Computed values

formula  symmetry  method  result
Nb$_{14}$WGe  No. 65  r²SCAN  cell volume 564.8 Å³; number of formula units Z 2
Sc2Si3  Imm2  MACE-MPA-0 (machine-learned potential)  cell volume 177.0 Å³; number of atoms in the cell 10; volume per atom 17.70 Å³
Al$_{7}$P$_{2}$As$_{5}$  No. 160  PET-OMAD-S (machine-learned potential)  cell volume (hexagonal axes) 930.7 Å³; number of atoms in the cell 42
ZrOs  Pm-3m  r²SCAN  cell volume 35.06 Å³; number of atoms in the cell 2
Y$_{4}$ZnGa$_{3}$  No. 44  revTPSS  cell volume (16 atoms) 373.4 Å³; volume per atom 23.34 Å³
NbV$_{3}$C$_{4}$  No. 25  r²SCAN  cell volume (Z = 1) 95.93 Å³
Y$_{2}$Co$_{3}$NiAs$_{4}$  No. 115  r²SCAN  cell volume (Z = 1) 156.0 Å³
NaLaAsI  No. 123  PET-OMat-S (machine-learned potential)  cell volume (4 atoms) 126.8 Å³
YWO$_{4}$  No. 65  r²SCAN+U  cell volume 156.8 Å³; number of atoms in the cell 12; volume per atom 13.07 Å³
Ni$_{5}$Pt$_{7}$  No. 6  r²SCAN  cell volume 163.8 Å³; number of formula units Z 1
bcc Cs  -  PW91  cell volume 230.8 Å³; number of atoms in the cell 2
ordered GaSbSe$_{1.5}$Te$_{1.5}$  No. 8  LDA  cell volume 534.0 Å³; number of atoms in the cell 20
TiPO$_{4}$  No. 63  GGA-PBEsol  cell volume 256.3 Å³; number of atoms in the cell 24
ZnAlBS$_{4}$  No. 82  LDA  cell volume (14 atoms) 248.9 Å³; volume per atom 17.78 Å³
ferruccite (NaBF$_{4}$)  No. 63  r²SCAN  cell volume 278.6 Å³; number of formula units Z 4
ordered In$_{0.5}$Ga$_{0.5}$Te$_{0.25}$Se$_{0.25}$S$_{0.5}$  No. 8  HSE06+D3(BJ)  cell volume (16 atoms) 417.9 Å³
Ti$_{5}$Cu$_{6}$Al  No. 71  GGA-PBEsol  cell volume (24 atoms) 330.3 Å³
BaS  No. 194  HSE  cell volume 129.2 Å³; number of atoms in the cell 4; volume per atom 32.31 Å³
LiMgAlMo$_{3}$O$_{12}$  No. 2  HSE  cell volume (Z = 2) 494.6 Å³
Ta$_{2}$VN$_{3}$  No. 190  r²SCAN-L  cell volume (12 atoms) 129.7 Å³
BaSF  No. 12  HSE  cell volume (Z = 4) 274.2 Å³
RbTlSe  R3m  vdW-DF-C09  cell volume (hexagonal axes) 328.4 Å³; number of atoms in the cell 9
WPt  No. 51  EAM (force field)  cell volume 67.01 Å³; number of atoms in the cell 4
PdSn$_{3}$P$_{4}$  No. 7  GGA-PBEsol  cell volume (Z = 2) 384.2 Å³; volume per atom 24.02 Å³